First-principles data

ScGaB<sub>2</sub>N<sub>4</sub> [Amm2, No. 38] was studied in DFT-PBEsol, where its volume of the unit cell equals 143.2 Å³, its number of formula units Z equals 2 and its volume per atom equals 8.950 Å³.
Within PBE+D2, 1T-TiSe<sub>2</sub> is found to have a conventional cell volume (3 atoms) of 65.78 Å³.
Within DFT-HSE06, AlB<sub>2</sub>N<sub>3</sub> [P-4m2, No. 115] is found to have a unit cell volume of 86.27 Å³ and a number of atoms in the cell of 12.
Within MS0, Be5Pt [F-43m] is found to have a conventional cell volume (24 atoms) of 209.4 Å³.
Within DFT-r2SCAN, Sb<sub>2</sub>Te<sub>2</sub>Se [Immm, No. 71] is found to have a volume of the unit cell (10 atoms) of 317.1 Å³ and a volume per atom of 31.71 Å³.
the Ti-Mo-Al compound Ti<sub>3</sub>MoAl<sub>2</sub> [P4/mmm, No. 123] was studied in revTPSS, where its cell volume equals 94.76 Å³ and its number of atoms in the cell equals 6.
titanium tin carbide (Ti<sub>3</sub>SnC) [Pm-3m, No. 221] was studied in PET-OMat-S (machine-learned potential), where its volume of the conventional unit cell (Z = 1) equals 76.55 Å³ and its volume per atom equals 15.31 Å³.
rubidium cerium scandium selenide (Rb<sub>3</sub>CeSc<sub>3</sub>Se<sub>8</sub>) [R-3m, No. 166] was studied in r2SCAN+rVV10, where its unit cell volume (hexagonal axes) equals 1322 Å³ and its number of atoms in the cell equals 45.
Within PET-OMAD-S (machine-learned potential), the Ba-Au-Pb compound BaAuPb<sub>6</sub> [P4/mmm, No. 123] is found to have a volume of the unit cell of 260.3 Å³ and a number of formula units Z of 1.
Within WC, scandium indium sulfide (ScInS<sub>2</sub>) [R-3m, No. 166] is found to have a cell volume V (hexagonal axes, Z = 3) of 260.7 Å³ and a volume per atom of 21.72 Å³.
Within revTPSS, Pb2AlTaO6 [Fm-3m] is found to have a volume of the conventional unit cell of 485.7 Å³ and a number of atoms in the cell of 40.
Within r2SCAN+D3(BJ), the Mg-La-Hg-Sn compound Mg<sub>2</sub>La<sub>4</sub>HgSn [Pmmm, No. 47] is found to have a unit cell volume of 240.5 Å³ and a number of formula units Z of 1.
CaSeS [Cc] was studied in DFT-PBE, where its unit cell volume equals 293.6 Å³, its number of formula units Z equals 4 and its volume per atom equals 24.47 Å³.
magnesium tin zinc oxide (MgSnZn<sub>3</sub>O<sub>5</sub>) [Imm2, No. 44] was studied in DFT (LDA), where its volume of the unit cell (20 atoms) equals 250.7 Å³.
the Ti-Mo compound TiMo<sub>6</sub> [R-3m, No. 166] was studied in DFT-r2SCAN, where its conventional cell volume (hexagonal axes, Z = 3) equals 327.8 Å³.
As2O3 [P21] was studied in HSE06+D3, where its cell volume equals 340.3 Å³, its number of formula units Z equals 4 and its volume per atom equals 17.01 Å³.
Within DFT-PBE, barium nickel phosphide (BaNi<sub>8</sub>P<sub>4</sub>) [I4/m, No. 87] is found to have a unit cell volume of 356.7 Å³, a number of atoms in the cell of 26 and a volume per atom of 13.72 Å³.
barium nickel oxide (BaNi<sub>3</sub>O<sub>4</sub>) [C2/c, No. 15] was studied in r2SCAN+U, where its conventional cell volume equals 405.1 Å³ and its number of atoms in the cell equals 32.
yttrium silver telluride (YAgTe<sub>2</sub>) [P-3m1, No. 164] was studied in AM05, where its volume of the unit cell equals 109.8 Å³, its number of formula units Z equals 1 and its volume per atom equals 27.44 Å³.
the W-Mo-Rh compound WMoRh<sub>2</sub> [P4/mmm, No. 123] was studied in DFT-r2SCAN, where its unit cell volume equals 58.47 Å³ and its number of formula units Z equals 1.
wurtzite SiGe was studied in DFT-PBEsol, where its volume of the conventional unit cell (4 atoms) equals 85.67 Å³.
niobium boride (Nb<sub>3</sub>B<sub>2</sub>) [P4/mbm, No. 127] was studied in SOGGA, where its unit cell volume (Z = 2) equals 123.4 Å³.
Within DFT-r2SCAN, scandium hafnium tantalum nitride (Sc<sub>2</sub>HfTaN<sub>4</sub>) [P-6m2, No. 187] is found to have a conventional cell volume (Z = 1) of 88.64 Å³.
MnGeTe<sub>3</sub> [Cc, No. 9] was studied in DFT-r2SCAN, where its volume of the unit cell (Z = 4) equals 661.8 Å³ and its volume per atom equals 33.09 Å³.
Within DFT-r2SCAN, the Co-Pt compound CoPt [P-1, No. 2] is found to have a conventional cell volume of 53.16 Å³, a number of atoms in the cell of 4 and a volume per atom of 13.29 Å³.
indium tungsten oxide (In<sub>3</sub>W<sub>2</sub>O<sub>4</sub>) [P2<sub>1</sub>/m, No. 11] was studied in r2SCAN+rVV10, where its unit cell volume equals 277.7 Å³ and its number of formula units Z equals 2.
Zr6MnIn2 [P-62m] was studied in DFT-r2SCAN, where its unit cell volume equals 194.4 Å³ and its number of formula units Z equals 1.
Within DFT (LDA), copper nickel germanide (Cu<sub>2</sub>Ni<sub>3</sub>Ge<sub>2</sub>) [R-3m, No. 166] is found to have a unit cell volume (hexagonal axes) of 243.0 Å³, a number of formula units Z of 3 and a volume per atom of 11.57 Å³.
zinc hafnium zirconium nitride (Zn<sub>2</sub>HfZrN<sub>4</sub>) [P2/m, No. 10] was studied in DFT-PBEsol, where its volume of the unit cell (8 atoms) equals 88.34 Å³ and its volume per atom equals 11.04 Å³.
Within PBE+D3(BJ), B<sub>4</sub>N<sub>3</sub>As [Imm2, No. 44] is found to have a unit cell volume (Z = 2) of 173.9 Å³.
Within DFT-r2SCAN, the Cu-Pd-Ag-In compound CuPdAgIn [F-43m, No. 216] is found to have a volume of the unit cell (Z = 4) of 256.3 Å³.
vanadium gallium fluoride (VGaF<sub>3</sub>) [Pm-3m, No. 221] was studied in DFT-HSE06, where its unit cell volume equals 71.25 Å³, its number of formula units Z equals 1 and its volume per atom equals 14.25 Å³.